Calculated properties

HSE06+D3 predicts that In₅GaSe₆ in #8 has a unit cell volume of 702.1 Å³, a number of formula units Z of 2 and a volume per atom of 29.25 Å³. PBE+U gives Ca3MnGe2O8 in C2/c a unit cell volume (56 atoms) of 754.3 Å³. vdW-DF3-opt2 gives Hf₂SnC MAX phase a unit cell volume of 137.6 Å³, a number of atoms in the cell of 8 and a volume per atom of 17.20 Å³. DFT (PBEsol) predicts that Pb2SSe in Imma has a unit cell volume of 866.4 Å³ and a number of formula units Z of 8. r2SCAN meta-GGA gives Na₃Y(BO₃)₂ in #19 a unit cell volume of 588.0 Å³ and a number of atoms in the cell of 48. r2SCAN meta-GGA gives SrMnSb₂ in #129 a unit cell volume of 227.8 Å³ and a number of atoms in the cell of 8. r2SCAN meta-GGA predicts that Ti₈Co₁₅Si₈ in #216 has a unit cell volume (124 atoms) of 1471 Å³. LAK predicts that Hf₂ZrNbO₈ in #111 has a unit cell volume (Z = 1) of 136.5 Å³. PET-MAD-S 1.6 (machine-learned potential) predicts that ZrTiTa₄Si₁₂ in #3 has a unit cell volume (18 atoms) of 261.3 Å³ and a volume per atom of 14.52 Å³. r2SCAN+rVV10 predicts that BiGaO₂(CO₃) in #57 has a unit cell volume (32 atoms) of 393.3 Å³. DFT (PBE) predicts that WAlN₂ in #156 has a unit cell volume of 45.14 Å³ and a number of formula units Z of 1. r2SCAN+rVV10 gives In₂Se₂S in #8 a unit cell volume of 252.8 Å³ and a number of atoms in the cell of 10. r2SCAN meta-GGA gives Au₆Zn₈Ge in #148 a unit cell volume (hexagonal axes) of 781.2 Å³ and a number of atoms in the cell of 45. r2SCAN+U predicts that AgNiFeHfO₅ in #31 has a unit cell volume (18 atoms) of 221.2 Å³ and a volume per atom of 12.29 Å³. PBE+U gives Li₃Cr₂O₅ in #8 a unit cell volume (Z = 2) of 176.4 Å³. r2SCAN meta-GGA gives TiCoAl₂ in #225 a unit cell volume (Z = 4) of 218.8 Å³ and a volume per atom of 13.67 Å³. DFT (PBEsol) gives Ga₃PAs₂ in #186 a unit cell volume of 261.5 Å³ and a number of formula units Z of 2. r2SCAN+U gives Rb₃CaCu₂F₉ in #5 a unit cell volume of 453.0 Å³ and a number of formula units Z of 2. LDA+SOC gives Th₂As₂Se in #164 a unit cell volume of 130.0 Å³ and a number of atoms in the cell of 5. PET-OMAD-S (machine-learned potential) predicts that PdAlSn in #216 has a unit cell volume (Z = 4) of 231.8 Å³. DFT (PBEsol) gives rutile TiO₂ in #136 a unit cell volume (Z = 2) of 61.95 Å³ and a volume per atom of 10.33 Å³. r2SCAN meta-GGA predicts that Hf₃Si₄C₇ in #160 has a unit cell volume (hexagonal axes, Z = 3) of 531.6 Å³. r2SCAN+rVV10 gives orthorhombic NiSi in #62 a unit cell volume (Z = 4) of 94.52 Å³ and a volume per atom of 11.81 Å³. PET-OMat-S (machine-learned potential) predicts that TiAlO₃ in #148 has a unit cell volume (hexagonal axes) of 293.0 Å³, a number of formula units Z of 6 and a volume per atom of 9.765 Å³.